First-principles data

rhombohedral Mo3NbTa (R3m, No. 160) / OFR2 / cell volume (hexagonal axes) 244.1 Å³ / number of formula units Z 3
CaMg2PBi (P3m1) / HSE06 / cell volume (Z = 1) 128.1 Å³
tetragonal GaMnV (I4mm, No. 107) / HSE06 / cell volume 74.60 Å³ / number of formula units Z 2
α-quartz germania / LDA / cell volume (Z = 3) 115.0 Å³
half-Heusler RhHfSb / SevenNet-l3i5+D3(BJ) (machine-learned potential) / cell volume (Z = 4) 244.2 Å³ / volume per atom 20.35 Å³
rhombohedral ordered Sn0.5Ge0.5S (R-3m, No. 166) / r2SCAN / cell volume (hexagonal axes, 12 atoms) 263.0 Å³
cubic Cu2LiGe (Fm-3m, No. 225) / MS2 / cell volume (Z = 4) 196.2 Å³
monoclinic Zn2IrY8 (C2/m, No. 12) / r2SCAN / cell volume (Z = 2) 586.7 Å³
orthorhombic Ba21Tl2F48 (Cmmm, No. 65) / r2SCAN / cell volume (142 atoms) 2770 Å³
tetragonal AlInN2 (P-4m2, No. 115) / PBE / cell volume 52.46 Å³ / number of formula units Z 1 / volume per atom 13.11 Å³
Nb2CoSi2 (Immm) / r2SCAN / cell volume 140.2 Å³ / number of atoms in the cell 10 / volume per atom 14.02 Å³
CoCrVO5 (C2/c) / r2SCAN / cell volume (32 atoms) 363.5 Å³ / volume per atom 11.36 Å³
hexagonal RuMg2 (P-62m, No. 189) / r2SCAN / cell volume 146.3 Å³ / number of atoms in the cell 9 / volume per atom 16.26 Å³
tetragonal BiIn2Au2Sb (P-4m2, No. 115) / r²SCAN+SOC / cell volume (6 atoms) 154.6 Å³
A15 triniobium aluminide (Pm-3n, No. 223) / PBE / cell volume 139.9 Å³ / number of formula units Z 2
K2HfCl6 (I4/m) / r²SCAN+rVV10 / cell volume (Z = 2) 483.1 Å³